RhNiRbF$_{6}$ (P312, no. 149)
functional: r2SCAN+U
cell volume V (9 atoms): 149.5 Å³
volume per atom: 16.61 Å³

Li$_{3}$Ti$_{2}$Hf (P4/mmm, no. 123)
functional: DFT (r2SCAN)
unit cell volume (6 atoms): 103.2 Å³

GaBe$_{7}$Cd$_{24}$Se$_{32}$ (P$\bar{4}$3m, no. 215)
functional: r2SCAN+rVV10
unit cell volume (Z = 1): 1629 Å³

niccolite (NiAs)
functional: DFT-PBEsol
volume of the unit cell (Z = 2): 55.54 Å³

In$_{2}$Se (R$\bar{3}$m, no. 166)
functional: hybrid DFT (HSE06)
cell volume V (hexagonal axes): 502.4 Å³
number of atoms in the cell: 18

Ga$_{4}$BaGe$_{3}$ (P4/mmm, no. 123)
functional: DFT-PBEsol
cell volume: 170.6 Å³
number of atoms in the cell: 8

YSb3 (Pm-3m)
functional: DFT (r2SCAN)
volume of the conventional unit cell (Z = 1): 107.8 Å³

RhLi (P$\bar{6}$m2, no. 187)
functional: DFT-PBEsol
volume of the unit cell: 26.20 Å³
number of atoms in the cell: 2